Simulation summary

- Mo2W2S2Te5Se (Cm): rev-vdW-DF2 unit cell volume 563.5 Å³, number of formula units Z 2
- Ag (Fm-3m): EAM (force field) unit cell volume 68.40 Å³, number of atoms in the cell 4
- NbBiI8 (C2/m): PET-OMat-S+D3(BJ) (machine-learned potential) unit cell volume 779.0 Å³, number of formula units Z 2
- HfO2 (Pca2_1): optPBE-vdW unit cell volume 135.7 Å³, number of atoms in the cell 12
- MnK2P2O7 (P-42_1m): PBE+U unit cell volume 383.5 Å³, number of atoms in the cell 24, volume per atom 15.98 Å³
- hexagonal-diamond Ge (P63/mmc): PET-OMat-S (machine-learned potential) unit cell volume (4 atoms) 95.85 Å³
- Y2SSe2 (R3m): r2SCAN+D3(BJ) unit cell volume (hexagonal axes, Z = 3) 409.4 Å³
- B2NP (P-6m2): LDA unit cell volume 46.89 Å³, number of formula units Z 1
- RbMg4SbBi2 (P4/mmm): r²SCAN unit cell volume (Z = 1) 257.4 Å³
- AgYGe (P6_3/mmc): HSE06 unit cell volume (Z = 2) 128.1 Å³, volume per atom 21.35 Å³
- chalcostibite CuSbS2: MACE-MPA-0+D3(BJ) (machine-learned potential) unit cell volume (Z = 4) 322.9 Å³
- half-Heusler CoTiSb: rev-vdW-DF2 unit cell volume 201.1 Å³, number of formula units Z 4, volume per atom 16.76 Å³
- ordered LiCaBr0.5Cl2.5 (P1): MACE-MPA-0 (machine-learned potential) unit cell volume 252.5 Å³, number of atoms in the cell 10
- NpAcYO6 (P-31c): r2SCAN+U unit cell volume 299.2 Å³, number of atoms in the cell 18, volume per atom 16.62 Å³
- L12 MnPt3 (Pm-3m): r²SCAN unit cell volume 59.72 Å³, number of atoms in the cell 4
- ordered SnSi1.5Ge0.5C2 (P3m1): PBEsol unit cell volume 143.9 Å³, number of atoms in the cell 10, volume per atom 14.39 Å³